HSE run on Sb(TeO3)Cl (space group Pnma) finished: calculated direct gap E_g^dir = 4.56 eV
r²SCAN run on Ag3GeF7 (space group Cm) finished: second-order elastic constant C46 = -4.6 GPa
HSE run on Pu(BH4)2 (space group R-3m) finished: calculated band gap = 1.05 eV
r²SCAN run on Ta6Co16Si7 G phase (1 0 0), terminated by half a plane of Si, with Ta beneath finished: E_vac − E_F = 4.67 eV
optB88-vdW run on Si2Te (space group Cmcm) finished: V/N = 26.3 A^3/atom
r2SCAN, for the best-conducting or the mean polarisation run on layered perovskite Sr2MoO4 (space group I4/mmm) finished: energy ħω_pl of the lowest plasma resonance (highest-conductivity or mean polarisation) = 0.97 eV
rev-vdW-DF2 run on Hf2CCl2 (space group R-3m) finished: crystal density = 8.22 g/cc, energy relative to the most stable decomposition products = -88 meV/atom, N(E_F) = 0.26 per eV per atom
r2SCAN + SOC run on Al2SbAs (space group I-42d) finished: undoped electrical conductivity over relaxation time along the a axis at 900 K = 0.0013 ×10¹⁸ per Ω m s, undoped electrical conductivity over relaxation time along the c axis at 900 K = 0.0012 ×10¹⁸ per Ω m s
r²SCAN run on Pd2AgSn (space group Fm-3m) finished: reflectance at a wavelength of 450 nm = 30 %, reflectance at a wavelength of 550 nm = 47 %, reflectance at a wavelength of 633 nm = 60 %, reflectance at a wavelength of 650 nm = 66 %
r²SCAN run on Ta3V8Mo (space group P3m1) finished: volume-normalised absorption cross-section of a small spherical particle in water over 400–700 nm = 9.2 μm²/μm³, volume-normalised absorption cross-section of a small spherical particle in water over 700–1350 nm = 2.8 μm²/μm³
r²SCAN run on Pt5Pd2Zn (space group I4/mmm) finished: V/N = 15.0 A^3/atom
HSE06+BSE run on AsOF (space group Cc) finished: lowest direct exciton binding energy = 1.174 eV, E_opt (first bright exciton) = 4.448 eV, n_BSE(589 nm) = 1.886